Formula  Space group  Case  Theory  Remark  Result
BaO3  Aea2  -  PBE0+SOC  -  lowest optical phonon at the zone centre (negative if imaginary) 54.99 cm⁻¹
Sn2Ga4TeS  I-4  -  DFT (PBEsol)  -  lowest optical phonon at the zone centre (negative if imaginary) 48.16 cm⁻¹
Mo2P3  P-6m2  (0001)-plane biaxial strain: +2.25%  DFT (PBEsol)  -  lowest optical phonon at the zone centre (negative if imaginary) 141.5 cm⁻¹
AlGa2InSb2As2  Cm  uniaxial strain ε = -3% along [001]  PBE0+SOC  -  lowest optical phonon at the zone centre (negative if imaginary) 50.45 cm⁻¹
Au2RbCs3P2  Pm  (001)-plane biaxial strain: +3%  r2SCAN meta-GGA  -  lowest optical phonon at the zone centre (negative if imaginary) 17.33 cm⁻¹
PdRhTa2  P4/mmm  -  PET-OMat-S (machine-learned potential)  -  lowest optical phonon at the zone centre (negative if imaginary) 94.87 cm⁻¹
AlGa3SbAs3  Pmm2  -  PET-OMAD-S (machine-learned potential)  -  lowest optical phonon at the zone centre (negative if imaginary) 62.51 cm⁻¹; mean lattice thermal conductivity at 300 K 20.39 W/(m K); mean lattice thermal conductivity at 300 K with a single isotope of each element 20.68 W/(m K)
InGa3As2P2  Amm2  -  DFT (PBEsol)  -  lowest optical phonon at the zone centre (negative if imaginary) 46.77 cm⁻¹; mean lattice thermal conductivity at 300 K 22.66 W/(m K); mean lattice thermal conductivity at 300 K with a single isotope of each element 22.95 W/(m K)
MoAlB4  P6/mmm  -2.4% uniaxial strain along [1-100], other dimensions held  PET-OMat-S (machine-learned potential)  -  lowest optical phonon at the zone centre (negative if imaginary) 148.7 cm⁻¹
Co2Ta  Fd-3m  using the PuCo2 cell parameters  MACE-MPA-0 (machine-learned potential)  -  lowest optical phonon at the zone centre (negative if imaginary) 25.10 cm⁻¹
In3GaSe3S  R3m  +4.5% shear strain between [1-100] and [0001]  HSE06+D3(BJ)  -  lowest optical phonon at the zone centre (negative if imaginary) 11.74 cm⁻¹
AgCs2GaF6  P-3m1  -  DFT (PBEsol)  -  lowest optical phonon at the zone centre (negative if imaginary) 43.74 cm⁻¹; mean electronic relative permittivity 2.307; long-wavelength refractive index (mean over directions) 1.519; birefringence (extraordinary less ordinary index) 0.034
Zr2InB2  Cmmm  -  PET-MAD-S 1.6 (machine-learned potential)  doubtful: it relaxed to a cell whose proportions differ from the given one's by over 8%  lowest optical phonon at the zone centre (negative if imaginary) 91.50 cm⁻¹
Mo4Zr  R-3m  -  r2SCAN meta-GGA  -  lowest optical phonon at the zone centre (negative if imaginary) 189.6 cm⁻¹
Zr2BaAs2  I4/mmm  -  HSE06 hybrid DFT  -  lowest optical phonon at the zone centre (negative if imaginary) 64.36 cm⁻¹
Zn2GeTe4  I-42m  uniaxial strain ε = +0.75% along [100]  MACE-MPA-0+D3(BJ) (machine-learned potential)  -  lowest optical phonon at the zone centre (negative if imaginary) 52.05 cm⁻¹
AgLaN  P4/nmm  -  DFT (PBEsol)  -  lowest optical phonon at the zone centre (negative if imaginary) 78.30 cm⁻¹
Bi2SrBaO2S3  Cm  -  MACE-MPA-0 (machine-learned potential)  -  lowest optical phonon at the zone centre (negative if imaginary) 32.39 cm⁻¹
AgFr4Br3  Cmmm  -  HSE06 hybrid DFT  -  lowest optical phonon at the zone centre (negative if imaginary) 19.18 cm⁻¹
Hg3ZnS4  R3m  -  DFT-LDA  -  lowest optical phonon at the zone centre (negative if imaginary) 21.19 cm⁻¹
InYLiCa  F-43m  -  r2SCAN meta-GGA  -  lowest optical phonon at the zone centre (negative if imaginary) 113.0 cm⁻¹
Ag4KCsRb2S4  C2/m  (100)-plane biaxial strain: +2%  HISS  -  lowest optical phonon at the zone centre (negative if imaginary) 45.76 cm⁻¹
Ta2V2CN3  P3m1  -  DFT (PBEsol)  -  lowest optical phonon at the zone centre (negative if imaginary) 116.0 cm⁻¹; resistivity from phonons at 300 K (in the basal plane) 18.16 μΩ cm; resistivity from phonons at 300 K (along c) 170.3 μΩ cm; electron-phonon coupling constant λ 0.264; electrons' mean free path at 300 K 6.160 nm
Ca8Ni3Pt  Pm  -  PET-OMat-S (machine-learned potential)  -  lowest optical phonon at the zone centre (negative if imaginary) 23.50 cm⁻¹